Simulation summary

With r2SCAN+rVV10, calibrated, we obtain for tetragonal Ca2Sc2Sn2O in I4/mmm an isomer shift δ(¹¹⁹Sn) of 1.79 mm/s.